Computed values

According to r²SCAN, intermetallic Ti3Sn [Fm-3m] has a unit cell volume (Z = 4) of 287.0 Å³ and a volume per atom of 17.94 Å³.